The (111) face of L21 Co2MnGa (Mn-terminated, with Co beneath and, on the other side, Co-terminated, with Ga beneath) was studied in r²SCAN, where its avg. surface energy γs equals 2.30 J/m^2 and its mean direction-averaged surface stress (tensile positive) equals -0.5 N/m.
The (101) face of Ba2YFe3O8 (P4/mmm) (O-terminated, with YFeO beneath and, on the other side, O-terminated, with BaFe beneath) was studied in r2SCAN+U, where its avg. surface energy γs equals 1.17 J/m^2, its offset of the empty surface band minimum below the bulk CBM equals 0.19 eV and its mean direction-averaged surface stress (tensile positive) equals 1.5 N/m.
The (10-11) face of CaHf4S8 (R-3m) (terminated by 2 S, with CaHf2 beneath and, on the other side, terminated by 2 S, with 2 Hf beneath) was studied in r²SCAN, where its avg. surface energy γs equals 0.74 J/m^2 and its mean direction-averaged surface stress (tensile positive) equals 1.2 N/m.
Within r²SCAN, the (100) face of ZnVSF5 (P-1) (F-terminated, with S beneath and, on the other side, F-terminated, with F beneath) is found to have an avg. surface energy γs of 0.26 J/m^2 and a mean direction-averaged surface stress (tensile positive) of 0.1 N/m.